Within MACE-MPA-0 (machine-learned potential), Ta2TiC3 (Immm) is found to have a unit-cell volume (12 atoms) of 130.1 Å³ and a volume per atom of 10.84 Å³.

FeTeS (Pmn21) was studied in PBE, where its unit-cell volume equals 106.4 Å³ and its number of atoms in the cell equals 6.

Cu3NbSe2Te2 (Cmm2, #35) was studied in r²SCAN, where its unit-cell volume equals 393.9 Å³, its number of formula units Z equals 2 and its volume per atom equals 24.62 Å³.

Nb5Al2C2N (R-3m) was studied in PBEsol, where its unit-cell volume (hexagonal axes, Z = 3) equals 404.1 Å³.

Within PBEsol, Ti4MnNi3Pb2Sb2 (Cmm2, #35) is found to have a unit-cell volume of 417.1 Å³, a number of atoms in the cell of 24 and a volume per atom of 17.38 Å³.

CaNdAlO4 (I4mm) was studied in r2SCAN+U, where its unit-cell volume equals 164.4 Å³ and its number of formula units Z equals 2.

In2Ga2AlAs5 (R3m, #160) was studied in SevenNet-l3i5 (machine-learned potential), where its unit-cell volume (hexagonal axes) equals 782.8 Å³ and its number of atoms in the cell equals 30.

γ′-Pt3Al was studied in r²SCAN, where its unit-cell volume (Z = 1) equals 58.84 Å³.